| formula | symmetry | case | functional | remark | result |
|---|---|---|---|---|---|
| MoW3Ge | No. 129 | - | r2SCAN meta-GGA | - | crystal density 15.38 g/cm^3; decomposition energy ΔE_d (compound minus competing phases) 31 meV per atom; cohesive energy 6.72 eV/atom; density of states at the Fermi level 0.23 per eV per atom |
| Mg3PtAu | Fmmm | - | r2SCAN meta-GGA | - | hyperbolic bandwidth 0.00 eV; mean interband ε″ (800–2500 nm) 30 |
| GaCl (gallium monochloride) | No. 12 | - | r²SCAN+rVV10 | - | distance to the convex hull 44 meV per atom; cohesive energy 3.07 eV/atom; crystal density 3.29 g/cm^3 |
| 2H-tungsten disulfide | - | n-type conduction | r²SCAN+SOC | The undoped crystal's own electrons and holes change the coefficient by 10 μV/K or more up to 10¹⁸ per cm³ at 900 K, and the second set's often at heavier doping and lower temperature too. Those values hang on the gap, and on giving electrons and holes the same relaxation time. r2SCAN usually makes a gap too narrow. HSE06 gives these bands a gap of 1.60 eV | (PF/τ)_max (300 K) 34 ×10¹⁰ W/(m K² s); (PF/τ)_max (600 K) 78 ×10¹⁰ W/(m K² s); (PF/τ)_max (900 K) 110 ×10¹⁰ W/(m K² s) |
| Ru4TaSc3 | No. 139 | - | r2SCAN meta-GGA | - | cell volume per atom 16.1 Å³ per atom |
| PuLiNa2Cl6 | No. 146 | - | r²SCAN+rVV10 | - | Pu-projected spin moment magnitude from a calculation with spin-orbit coupling 4.53 μB; total spin magnetization with SOC 4.85 μB per formula unit |
| Co12Mn5Y2 | No. 166 | - | r2SCAN meta-GGA | - | cell volume per atom 13.5 Å³ per atom |
| Sc2MnCoO6 | No. 14 | - | r²SCAN+U | - | per-atom electron population of the occupied O(2p) states 5.0; normalized first moment of the occupied O 2p projected density of states about the VBM -3.29 eV |
| Ga4CuIr | No. 141 | - | r2SCAN meta-GGA | - | reflectivity at 450 nm 49 %; reflectivity at 550 nm 57 %; reflectivity at 633 nm 74 %; reflectivity at 650 nm 76 % |
| Bi6SiTe10 | No. 166 | bismuth-site vacancy (V_Bi), site 6c at 0 0 0.3, in the growth that favours it most | r²SCAN+rVV10 with HSE06 band edges | By its imaginary polar vibration the perfect crystal would distort at 0 K, and these numbers are for the undistorted form | formation energy for E_F in the middle of the band gap 1.13 eV |
| AlxGa1−xN (x = 0.75)/InxGa1−xN (x = 0.0625), coherently strained to (0001)-oriented GaN | - | - | HSE06+SOC | - | CBO (second layer relative to the first layer) -1.076 eV; computed band gap E_g of the first layer 4.544 eV; computed band gap E_g of the second layer 2.962 eV |
| RhPCl2 | No. 156 | - | r²SCAN+rVV10 | - | Pugh's ductility index (B/G) 2.13; longitudinal acoustic velocity 3.98 km s⁻¹; transverse wave speed c_T 2.14 km s⁻¹; Debye sound velocity v_D 2.39 km s⁻¹; Debye temperature 263 K; glass limit of κ_lat 0.63 W/m-K |
| NiMo9Si6 | No. 121 | - | r2SCAN meta-GGA | - | EFG V_zz (Ni) -3.98 ×10²¹ V/m²; EFG asymmetry parameter η at the Ni site 0.00; absolute value of the nuclear quadrupole coupling constant of nickel 15.6 MHz; highest Ni NQR frequency 7.79 MHz |
| bixbyite lutetium oxide | - | n-type conduction | HSE06+SOC | - | S at carrier concentration 1e+18 cm⁻³ and T = 600 K -475 μV K⁻¹; S at carrier concentration 1e+19 cm⁻³ and T = 600 K -280 μV K⁻¹; S at carrier concentration 1e+20 cm⁻³ and T = 600 K -111 μV K⁻¹ |
| Hg3Ni2Y3 | No. 189 | - | MACE-MPA-0 (machine-learned potential) | - | minimum optical phonon frequency ω_min at the Γ point (imaginary modes negative) 55.46 cm^-1 |
| HgMg4S2Te3 | No. 8 | on the lattice of Cd4HgS2Te3 | WC | - | electron effective mass m* 0.17 m₀ |